First-principles data

* Bi2CuFeO6 [#146]: HSE06 phonon mean free path at which the normalized cumulative κL reaches 0.5 (BTE with HSE06, T = 300 K) 35.9 nm, Γ_4ph/Γ_total of heat-carrying modes (300 K, BTE, HSE06) 11.6 %